Calculated properties

Formula	Functional	Remark	Result
4H-SiC covered by a-CaGeO<sub>3</sub>	r²SCAN with hybrid band edges	a learned potential made the glass	ΔE<sub>v</sub> (barrier for holes) 2.631 eV
a-ZrO<sub>2</sub>–Lu<sub>3</sub>W interface	r²SCAN with HSE06 band edges	a learned potential made the glass; doubtful	p-type Schottky barrier 4.336 eV